First-principles data

anglesite (plumbous sulfate) by vdW-DF-cx => volume of the conventional unit cell 316.1 Å³, number of formula units Z 4
CrRuTe<sub>3</sub> (P-6m2, No. 187) by r²SCAN+rVV10 => volume of the conventional unit cell (10 atoms) 245.0 Å³
ZrSiO4 (C2) by DFT-PBE => volume of the conventional unit cell (24 atoms) 569.4 Å³, volume per atom 23.72 Å³
CaBeSi (F-43m, No. 216) by DFT (r2SCAN) => volume of the conventional unit cell (Z = 4) 247.9 Å³
Ni<sub>4</sub>GeSi<sub>3</sub> (Pm, No. 6) by GFN1-xTB (tight binding) (remark: doubtful: it relaxed to a cell whose proportions differ from the given one's by over 8%) => volume of the conventional unit cell 110.6 Å³, number of formula units Z 1, volume per atom 13.83 Å³
Nb<sub>3</sub>MoGa (Imma, No. 74) by DFT (r2SCAN) => volume of the conventional unit cell (Z = 8) 674.4 Å³
MnPt<sub>2</sub> (Immm, No. 71) by hybrid DFT (HSE06) (remark: not the ground state) => volume of the conventional unit cell 92.23 Å³, number of atoms in the cell 6
CoPt<sub>2</sub>Ni (R-3m, No. 166) by PET-OMat-S (machine-learned potential) => volume of the conventional unit cell (hexagonal axes) 162.2 Å³, number of atoms in the cell 12
bismuth disulfide (C2/m, No. 12) by PW91 => volume of the conventional unit cell 615.6 Å³, number of formula units Z 8, volume per atom 25.65 Å³
Cu<sub>2</sub>TeF<sub>6</sub> (R-3, No. 148) by r²SCAN+D3(BJ) => volume of the conventional unit cell (hexagonal axes) 323.0 Å³, number of formula units Z 3
BaCoPtP2 (I-4m2) by r²SCAN+rVV10 => volume of the conventional unit cell (10 atoms) 193.6 Å³
ScInN<sub>2</sub> (Pna2<sub>1</sub>, No. 33) by DFT (r2SCAN) => volume of the conventional unit cell 239.0 Å³, number of formula units Z 4
Sn<sub>7</sub>Sb (I-42m, No. 121) by SCAN+rVV10 => volume of the conventional unit cell 438.4 Å³, number of formula units Z 2
Li2TiTeO6 (R3) by SCAN+rVV10 => volume of the conventional unit cell (hexagonal axes, 30 atoms) 314.6 Å³
Mg<sub>3</sub>Ni<sub>2</sub>PdGa<sub>3</sub> (P-6, No. 174) by SevenNet-0 (machine-learned potential) (remark: doubtful: it relaxed to a cell whose proportions differ from the given one's by over 8%) => volume of the conventional unit cell 141.5 Å³, number of atoms in the cell 9, volume per atom 15.72 Å³
RbCuCl<sub>2</sub> (C2/m, No. 12) by r²SCAN+rVV10 => volume of the conventional unit cell 216.8 Å³, number of atoms in the cell 8, volume per atom 27.10 Å³
Al<sub>10</sub>Si<sub>2</sub>P<sub>7</sub> (I-4m2, No. 119) by DFT (r2SCAN) => volume of the conventional unit cell (38 atoms) 774.8 Å³
Ni<sub>2</sub>AuIn<sub>2</sub> (P3m1, No. 156) by hybrid DFT (HSE06) => volume of the conventional unit cell (Z = 1) 84.48 Å³, volume per atom 16.90 Å³
Ca<sub>2</sub>Ir<sub>4</sub>InGe<sub>3</sub> (P-4m2, No. 115) by DFT (r2SCAN) => volume of the conventional unit cell 186.8 Å³, number of atoms in the cell 10
CdPtSn<sub>2</sub>O<sub>6</sub> (Cmmm, No. 65) by hybrid DFT (HSE06) => volume of the conventional unit cell 250.0 Å³, number of atoms in the cell 20, volume per atom 12.50 Å³
In<sub>2</sub>Al<sub>5</sub>As<sub>6</sub>Sb (R3m, No. 160) by MACE-MPA-0 (machine-learned potential) => volume of the conventional unit cell (hexagonal axes) 1078 Å³, number of formula units Z 3, volume per atom 25.66 Å³
Zr<sub>8</sub>Sn<sub>2</sub>C<sub>4</sub>SbAs (Imm2, No. 44) by DFT (r2SCAN) => volume of the conventional unit cell (32 atoms) 566.8 Å³, volume per atom 17.71 Å³
B33 HfNi (Cmcm) by DFT (r2SCAN) => volume of the conventional unit cell 127.8 Å³, number of formula units Z 4
Ba<sub>3</sub>Pt<sub>3</sub>Sn (Cmcm, No. 63) by DFT (r2SCAN) => volume of the conventional unit cell (Z = 4) 801.9 Å³
Cu<sub>7</sub>MgMo<sub>3</sub>O<sub>16</sub>(SO<sub>4</sub>) (Pm, No. 6) by hybrid DFT (HSE06) => volume of the conventional unit cell 427.5 Å³, number of formula units Z 1
TaNb3Se8 (P2/m) by GFN1-xTB (tight binding) => volume of the conventional unit cell 209.2 Å³, number of formula units Z 1
KNCO (R3m, No. 160) by DFT (r2SCAN) => volume of the conventional unit cell (hexagonal axes, Z = 3) 237.7 Å³, volume per atom 19.81 Å³
Ca<sub>6</sub>MgHg<sub>2</sub> (P-62m, No. 189) by DFT (r2SCAN) => volume of the conventional unit cell (9 atoms) 299.9 Å³
GaAlP<sub>2</sub> (R3m, No. 160) by GFN1-xTB (tight binding) => volume of the conventional unit cell (hexagonal axes) 262.8 Å³, number of atoms in the cell 12, volume per atom 21.90 Å³
TaPd<sub>6</sub>In (P4/mmm, No. 123) by DFT (r2SCAN) => volume of the conventional unit cell 124.5 Å³, number of atoms in the cell 8
Lu<sub>5</sub>Zr<sub>2</sub>TiN<sub>8</sub> (C2/m, No. 12) by DFT (r2SCAN) => volume of the conventional unit cell 395.8 Å³, number of formula units Z 2
zinc metasilicate (R3c, No. 161) by SevenNet-0 (machine-learned potential) => volume of the conventional unit cell (hexagonal axes, Z = 6) 261.4 Å³